{"formula": "Hf2Pd2AlBi", "sg": "I-42d", "xc": "r²SCAN + spin-orbit coupling", "remark": "The undoped crystal's own electrons and holes change the coefficient by 10 μV/K or more up to 10¹⁹ per cm³ at 600 K and up to 10²⁰ at 900 K, and the second set's often at heavier doping and lower temperature too. Those values, of which some even have their sign reversed, hang on the gap, and on giving electrons and holes the same relaxation time. HSE06 gives these bands a gap of 0.56 eV", "300 K thermoelectric power (TEP) without doping [μV/K]": -174, "600 K thermoelectric power (TEP) without doping [μV/K]": -103, "900 K thermoelectric power (TEP) without doping [μV/K]": -94}
{"formula": "lanthanum gallium oxide (La3GaO6)", "sg": "Cmc2_1, No. 36", "case": "H(i) center", "xc": "r²SCAN with HSE06 band edges", "charge-state transition level (+1/−1) referenced to the VBM [eV]": 3.53, "charge-state transition level (+1/−1) under the CBM [eV]": 1.95}